Formula  Space group  Functional  Result
ordered Hf0.5Ti0.5S2  I-4, tetragonal  DFT (PBEsol)  calculated density 3.770 g/cc; mean nearest-neighbour distance 2.278 Å; c lattice constant 10.18 Å; mean bond length between the Hf site and its 4 nearest neighbours 2.383 Å
ScHfPd4  C2/m, monoclinic  r2SCAN meta-GGA  Im ε_inter at ħω = 0.5 eV 59; Im ε_inter at ħω = 0.75 eV 37; Im ε_inter at ħω = 1 eV 27; Im ε_inter at ħω = 1.25 eV 18; Im ε_inter at ħω = 1.5 eV 11; Im ε_inter at ħω = 2 eV 9.7